## V2Ni9Cu (P4/mmm)
r²SCAN results
C11: 307 GPa
C12: 192 GPa
C13: 188 GPa
C33: 308 GPa
C44: 145 GPa
C66: 146 GPa

## SrZnSi2 (Cmcm)
r²SCAN results
C55: 40.5 GPa
C66: 44.3 GPa

## YbPd2Sn (Fm-3m)
r²SCAN results
C11: 145 GPa
C12: 93.5 GPa
C44: 35.9 GPa

## Nb4Mo (I4/m)
r²SCAN results
C11: 245 GPa
C12: 165 GPa
C13: 152 GPa
C33: 285 GPa
C44: 19.8 GPa
C66: 58.0 GPa

## Ti3Nb3Ge4 (Amm2)
r²SCAN results
C44: 85.1 GPa
C55: 107 GPa
C66: 111 GPa

## ZnVO3 (P-1)
r2SCAN+U results
C24: 28.4 GPa
C25: -36.9 GPa
C26: 6.3 GPa
C34: 26.8 GPa
C35: -52.7 GPa
C36: -2.2 GPa

## BiAu3O6 (C2/m)
r²SCAN results
C44: 34.8 GPa
C55: 37.3 GPa
C66: 56.0 GPa
C15: 35.2 GPa
C25: -7.4 GPa
C35: 14.2 GPa

## Er6IrI10 (P-1)
r2SCAN+rVV10 results
C45: 1.0 GPa
C46: -1.2 GPa
C56: -0.4 GPa

## Ca2Ir3Ga5 (Ibam)
r²SCAN results
C11: 166 GPa
C12: 106 GPa
C13: 75.4 GPa
C22: 218 GPa
C23: 94.5 GPa
C33: 164 GPa

## InAlF6 (C2/m)
r2SCAN+rVV10 results
C46: 6.1 GPa

## lanthanum indate (P63/mmc)
r²SCAN results
C11: 211 GPa
C12: 107 GPa
C13: 111 GPa
C33: 194 GPa
C44: 64.5 GPa

## Ta2W3Mo2 (R-3m)
r²SCAN results
C11: 431 GPa
C12: 188 GPa
C13: 211 GPa
C33: 388 GPa
C44: 138 GPa
C14: -19.4 GPa